1. monoclinic SrCF (C2/m): r2SCAN E above hull 16 meV/atom, E_coh per atom 5.61 eV atom⁻¹, ρ 3.71 g/cm³
2. monoclinic MnCd2PbO6 (P21/c): r2SCAN+U E above hull 67 meV/atom, ρ 8.22 g/cm³, formation energy per atom including spin-orbit coupling -1.368 eV atom⁻¹
3. RbPSe3 (P3121): r2SCAN+rVV10 E above hull 0.0 meV/atom, E_coh per atom 3.14 eV atom⁻¹, ρ 3.95 g/cm³
4. triclinic MoNF3 (P-1): r2SCAN+rVV10 E above hull 84 meV/atom, E_coh per atom 4.71 eV atom⁻¹, ρ 3.76 g/cm³
5. orthorhombic SbSBr (Pnma): r2SCAN+rVV10 E above hull 0.0 meV/atom, E_coh per atom 2.97 eV atom⁻¹, ρ 4.83 g/cm³, formation energy per atom including spin-orbit coupling -0.507 eV atom⁻¹; vs observed: density 4.94 g/cm³ (298 K, X-ray)
6. Ca3P4 (Fdd2): r2SCAN E above hull 25 meV/atom, E_coh per atom 3.96 eV atom⁻¹, ρ 2.59 g/cm³
7. RbNa2TaO4 (I-42m): r2SCAN E above hull 35 meV/atom, E_coh per atom 5.23 eV atom⁻¹, ρ 4.66 g/cm³, formation energy per atom including spin-orbit coupling -2.451 eV atom⁻¹
8. defect chalcopyrite HgIn2Te4 (I-4): r2SCAN+rVV10 E above hull 0.0 meV/atom, E_coh per atom 2.67 eV atom⁻¹, ρ 6.35 g/cm³, formation energy per atom including spin-orbit coupling -0.378 eV atom⁻¹; vs observed: density 6.3 g/cm³ (defect chalcopyrite, structure assignment uncertain)
9. orthorhombic Cu2KCsI4 (I222): r2SCAN+rVV10 E above hull 95 meV/atom, E_coh per atom 2.85 eV atom⁻¹, ρ 4.18 g/cm³, formation energy per atom including spin-orbit coupling -0.864 eV atom⁻¹
10. triclinic C20H25NO4 (P1): r2SCAN+rVV10 E above hull 150 meV/atom, E_coh per atom 4.80 eV atom⁻¹, ρ 1.28 g/cm³
11. monoclinic SrNi(CN)4·5H2O (C2/m): r2SCAN+rVV10 E above hull 178 meV/atom, E_coh per atom 4.51 eV atom⁻¹, ρ 2.13 g/cm³
12. monoclinic ZnCdTe2 (Cm): r2SCAN+rVV10 E above hull 8 meV/atom, E_coh per atom 2.52 eV atom⁻¹, ρ 5.76 g/cm³, formation energy per atom including spin-orbit coupling -0.509 eV atom⁻¹